DFT results

1. TaNiTe [P2<sub>1</sub>/m]: r²SCAN+rVV10 net magnetic moment 0.00 μB per atom
2. Pd<sub>8</sub>NiCe [P4/m]: r2SCAN formation energy -0.34 eV per atom